DFT results

1. LiNbIrAl in No. 216: SCAN+rVV10 conventional cell volume 226.3 Å³, number of formula units Z 4, volume per atom 14.14 Å³
2. Fe4In in No. 87: DFT (r2SCAN) conventional cell volume (10 atoms) 135.8 Å³
3. Ca3Co(CN)3 in P63/m: DFT (r2SCAN) conventional cell volume 303.6 Å³, number of formula units Z 2, volume per atom 15.18 Å³
4. LaAg4 in No. 139: DFT (PBEsol) conventional cell volume 210.2 Å³, number of formula units Z 2
5. Pr7GaNb8O32 in No. 5: DFT (r2SCAN) conventional cell volume (Z = 2) 1281 Å³
6. LuMgPt in P-62m: DFT (r2SCAN) conventional cell volume 182.1 Å³, number of atoms in the cell 9, volume per atom 20.23 Å³
7. TlSnVO4 in No. 160: r²SCAN+rVV10 conventional cell volume (hexagonal axes, Z = 3) 420.4 Å³
8. NbMoN2 in No. 156: DFT (PBEsol) conventional cell volume 122.0 Å³, number of formula units Z 3
9. Ni4In3Sn3Sb2 in No. 160: MACE-MPA-0 (machine-learned potential) conventional cell volume (hexagonal axes) 745.0 Å³, number of atoms in the cell 36
10. NaSc3Ga4Hf2N10 in No. 160: DFT (r2SCAN) conventional cell volume (hexagonal axes) 707.4 Å³, number of formula units Z 3
11. B1 aluminum nitride: DFT (PBEsol) conventional cell volume (Z = 4) 66.67 Å³
12. Zr2TeSe6 in No. 12: DFT (r2SCAN) conventional cell volume (Z = 2) 501.1 Å³, volume per atom 27.84 Å³
13. Ba2Au5BiSb2 in No. 115: DFT (r2SCAN) conventional cell volume (Z = 1) 280.0 Å³
14. Al3Ga2N3As2 in Cm: DFT (PBEsol) conventional cell volume (Z = 2) 291.3 Å³, volume per atom 14.56 Å³
15. copper (Cu) in No. 225: DFT (PBE) conventional cell volume 47.77 Å³, number of atoms in the cell 4
16. Pd2GeSi in No. 11: DFT (PBE) conventional cell volume (8 atoms) 128.1 Å³